Q: What does r2SCAN meta-GGA give for Si(001) contacted by Ta3Sn?
A: The interface energy is 0.76 J/m².

Task: estimate the r2SCAN meta-GGA result for Ga2AsP(001) contacted by TaSi2.
Answer: interface energy 1.64 J/m²

Task: estimate the r2SCAN meta-GGA result for AlGaN2(000-1) contacted by VNi2Ga.
Answer: interface energy 1.85 J/m²

Q: What does r2SCAN meta-GGA give for PtSi on Si(111), with segregated Ti?
A: The interface energy is 0.51 J/m².

Q: What does r2SCAN meta-GGA give for 4H-SiC(000-1) contacted by Ba?
A: The interface energy is 1.49 J/m².

Q: What does r2SCAN meta-GGA give for 3C-SiC(110) contacted by TiIr3?
A: The interface energy is 2.00 J/m².

Task: estimate the r2SCAN meta-GGA result for 6H-SiC(000-1) contacted by VIr3.
Answer: interface energy 1.13 J/m²

Task: estimate the r2SCAN meta-GGA result for AlP(001) contacted by In.
Answer: interface energy 0.45 J/m²

Q: What does r2SCAN meta-GGA give for ScIn3 on GaN(000-1)?
A: The interface energy is 0.33 J/m².

Q: What does r2SCAN meta-GGA give for InAlAs2(110) contacted by Ru2Si?
A: The interface energy is 1.16 J/m².

Task: estimate the r2SCAN meta-GGA result for AlN(000-1) contacted by TiSi2.
Answer: interface energy 2.45 J/m²

Task: estimate the r2SCAN meta-GGA result for TiIr on Ge(111).
Answer: interface energy 0.68 J/m²

Task: estimate the r2SCAN meta-GGA result for AlP(001) contacted by Er.
Answer: interface energy -1.59 J/m²

Task: estimate the r2SCAN meta-GGA result for BeTe(001) contacted by Pd2As.
Answer: interface energy 0.86 J/m²

Task: estimate the r2SCAN meta-GGA result for InGaAs2(001) contacted by Hf2Si.
Answer: interface energy 0.25 J/m²

Task: estimate the r2SCAN meta-GGA result for Si(111) contacted by Nb5Si3, with Pt segregated at the interface.
Answer: interface energy 0.90 J/m²